Simulation summary

GdMo2SbO9 in C2/c was studied in r2SCAN, where its formation energy relative to the convex hull equals 0.0 meV atom⁻¹, its energy of cohesion equals 5.71 eV/atom, its density equals 4.93 g cm⁻³ and its formation energy with SOC equals -2.366 eV/atom.

Within r2SCAN+rVV10, ordered ZnTe0.8S0.2 in Imm2 is found to have a formation energy relative to the convex hull of 30 meV atom⁻¹, an energy of cohesion of 2.74 eV/atom, a density of 5.52 g cm⁻³ and a formation energy with SOC of -0.585 eV/atom.

Within r2SCAN+rVV10, FrBaTaS4 in P2_1/m is found to have a formation energy relative to the convex hull of 0.0 meV atom⁻¹, a density of 4.92 g cm⁻³ and a formation energy with SOC of -1.718 eV/atom.

AuIn5Se8 in P-42m was studied in r2SCAN+rVV10, where its formation energy relative to the convex hull equals 26 meV atom⁻¹, its energy of cohesion equals 3.34 eV/atom, its density equals 5.95 g cm⁻³ and its formation energy with SOC equals -0.579 eV/atom.

Within r2SCAN+rVV10, Fr3Br2F in Cmcm is found to have a formation energy relative to the convex hull of 54 meV atom⁻¹, a density of 5.68 g cm⁻³ and a formation energy with SOC of -2.220 eV/atom.

Within r2SCAN, RbCr5Se8 in C2/m is found to have a formation energy relative to the convex hull of 0.0 meV atom⁻¹, an energy of cohesion of 3.70 eV/atom and a density of 5.25 g cm⁻³.

SrIBr2 in C2/m was studied in r2SCAN+rVV10, where its formation energy relative to the convex hull equals 71 meV atom⁻¹, its energy of cohesion equals 3.34 eV/atom, its density equals 3.75 g cm⁻³ and its formation energy with SOC equals -1.743 eV/atom.

Within r2SCAN, Li4Sm3YSe8 in R-3m is found to have a formation energy relative to the convex hull of 1 meV atom⁻¹ and a density of 5.19 g cm⁻³.

Within r2SCAN, Cs2RbCmF6 in Fm-3m is found to have a formation energy relative to the convex hull of 37 meV atom⁻¹, an energy of cohesion of 4.54 eV/atom, a density of 4.97 g cm⁻³, a net magnetisation of 7 μB per formula unit and a formation energy with SOC of -3.414 eV/atom.

Within r2SCAN, Ge7Si9 in P1 is found to have a formation energy relative to the convex hull of 9 meV atom⁻¹, an energy of cohesion of 4.31 eV/atom and a density of 3.73 g cm⁻³.

NbP2S8 in P-4n2 was studied in r2SCAN, where its formation energy relative to the convex hull equals 0.0 meV atom⁻¹, its energy of cohesion equals 3.88 eV/atom and its density equals 2.44 g cm⁻³.

Within r2SCAN, BiMg2RhO6 in R3 is found to have a formation energy relative to the convex hull of 63 meV atom⁻¹, an energy of cohesion of 4.57 eV/atom, a density of 6.73 g cm⁻³ and a formation energy with SOC of -1.710 eV/atom.

Cs2LiV3F12 in R-3 was studied in r2SCAN+U, where its formation energy relative to the convex hull equals 0.0 meV atom⁻¹ and its density equals 3.90 g cm⁻³.

Within r2SCAN+rVV10, Cs2Zn3I8 in Cm is found to have a formation energy relative to the convex hull of 3 meV atom⁻¹, an energy of cohesion of 2.44 eV/atom, a density of 4.62 g cm⁻³ and a formation energy with SOC of -1.026 eV/atom.

Ac2CuSnO6 in C2/m was studied in r2SCAN, where its formation energy relative to the convex hull equals 32 meV atom⁻¹, its energy of cohesion equals 5.69 eV/atom, its density equals 8.86 g cm⁻³ and its formation energy with SOC equals -2.563 eV/atom.

Within r2SCAN+rVV10, C8H6ClF3N2O4 in P-1 is found to have a formation energy relative to the convex hull of 521 meV atom⁻¹, an energy of cohesion of 4.59 eV/atom and a density of 1.88 g cm⁻³.